the amorphous-SiO2/mostly crystalline HfO2 interface with an oxide layer of Al and Sc in a 75:25 ratio was studied in r²SCAN (remark: a learned potential made the glass), where its threshold voltage shift ΔVth equals 0.098 V, its additional thickness equals 1.987 angstrom and its excess energy per cation over the crystalline oxide equals 0.401 eV.

La on Hg's site in HgCd3Te4 (P-43m) was studied in r²SCAN+rVV10 with HSE06 band edges (remark: further charges may be stable), where its E_CBM - E(+/0) equals 0.01 eV.

Within TM, WSnS2Te2 (C2) is found to have a harmonic mean of the directional hole effective masses of 0.520 m_e.

C20H15AuN2Sn (C2/c) was studied in r²SCAN+SOC, where its spin-orbit-induced spin splitting in the valence band equals 0.00 meV, its k-linear spin-splitting coefficient of the valence band equals 0.00 eV Å, its CB spin splitting equals 0.00 meV and its conduction-band spin-splitting constant α equals 0.00 eV Å.